Calculated properties

When FeAg3F7 (Cmmm) is calculated with PET-OMat-S (machine-learned potential), the cell volume is 328.3 Å³, the number of atoms in the cell is 22 and the volume per atom is 14.92 Å³. When Lu$_2$GeTe (R-3m, No. 166) is calculated with r²SCAN+rVV10, the cell volume (hexagonal axes) is 306.2 Å³ and the number of formula units Z is 3. We ran PBEsol on K$_3$In$_3$Bi$_2$ (P-6m2, No. 187) (remark: doubtful: the k-mesh, or the interpolation on it, may be too coarse) and found that its cell volume (Z = 1) is 292.1 Å³ and its volume per atom is 36.52 Å³. We ran r²SCAN on Li$_2$HOI (Pnma, No. 62) and found that its cell volume is 382.6 Å³, its number of formula units Z is 4 and its volume per atom is 19.13 Å³. When Cu$_2$Cd$_5$InS$_8$ (P2, No. 3) is calculated with r²SCAN, the cell volume is 371.7 Å³ and the number of formula units Z is 1. When Ga$_4$Sn (C2/m, No. 12) is calculated with PBEsol, the cell volume (10 atoms) is 206.5 Å³. We ran PET-MAD-S 1.6 (machine-learned potential) on C40 TaSi$_2$ (P6$_2$22, No. 180) and found that its cell volume (Z = 3) is 128.0 Å³ and its volume per atom is 14.23 Å³. When Pb$_2$TiSnO$_6$ (Amm2, No. 38) is calculated with MACE-MPA-0+D3(BJ) (machine-learned potential), the cell volume (20 atoms) is 265.9 Å³. We ran PBEsol on Mn$_3$WSb$_4$ (P2/m, No. 10) and found that its cell volume is 151.6 Å³ and its number of formula units Z is 1. We ran r²SCAN on Y7NbPd40Sn8 (I4/mmm) and found that its cell volume (Z = 2) is 1997 Å³. When HfPtAuCu (I-4m2, No. 119) is calculated with PBEsol, the cell volume (8 atoms) is 125.8 Å³. We ran PBEsol on Rb$_3$KCu$_2$Sb$_2$ (Pm, No. 6) and found that its cell volume is 272.7 Å³ and its number of atoms in the cell is 8.